Simulation summary

Formula; Symmetry; System; Functional; E_g of the adopted band structure in HSE06 with spin-orbit interaction [eV]
ScYTe₂Se₂; P-1, No. 2; temperature: 600, bands: hse06, carriers: electrons, doping: 19; r²SCAN's bands fitted to HSE06's (with spin-orbit coupling); 0.91
Ga₄ZnRu₂Ge; P4₂/m, No. 84; temperature: 600, bands: hse06, carriers: holes, doping: 19; r²SCAN's bands fitted to HSE06's (with spin-orbit coupling); 0.67
LiAlGe6; P-1; temperature: 900, bands: hse06, carriers: holes, doping: 19; r²SCAN's bands fitted to HSE06's (with spin-orbit coupling); 0.50
ZnCu₂SiSe₃S; P1, No. 1; temperature: 900, bands: hse06, carriers: holes, doping: 19; r²SCAN's bands fitted to HSE06's (with spin-orbit coupling); 2.11
HfMgN₂; I4₁/amd, No. 141; -; r²SCAN's bands fitted to HSE06's (with spin-orbit coupling); 1.73
PtLaSb; F-43m, No. 216; temperature: 900, bands: hse06, carriers: holes, doping: 19; r²SCAN's bands fitted to HSE06's (with spin-orbit coupling); 0.58
GaInAu₂Te₄; I-4, No. 82; -; r²SCAN's bands fitted to HSE06's (with spin-orbit coupling); 1.47
Ba₂GeAs₂P₂; I2₁2₁2₁, No. 24; temperature: 600, bands: hse06, carriers: electrons, doping: 19; r²SCAN's bands fitted to HSE06's (with spin-orbit coupling); 1.22